Task: estimate the Boltzmann equation in the hybrid HSE06, with Mg's mass set to 112.4 result for MgCd₂Te₃ (space group Cc, no. 9) (temperature: 300, grain: 20, mass of: Mg, mass: 112.4).
Answer: ⟨κ_l⟩ (300 K, BTE, HSE06, one element assigned a different mass) 5.79 W/m-K, maximum directional κ_lat at T = 300 K from the phonon BTE with HSE06 force constants and an artificial mass for one element 6.15 W/m-K, lattice thermal conductivity along the least conductive direction at 300 K (BTE, HSE06, atomic mass of one element changed) 5.58 W/m-K, lattice thermal conductivity anisotropy ratio κ_max/κ_min at 300 K (BTE, HSE06, one element's mass changed) 1.10, directionally averaged lattice thermal conductivity of the isotopically pure crystal at 300 K from the Boltzmann transport equation using HSE06, with an altered atomic mass for one element 5.88 W/m-K and phonon ⟨Γ/ω⟩ at 300 K (HSE06, BTE, modified mass for one element) 1.83 %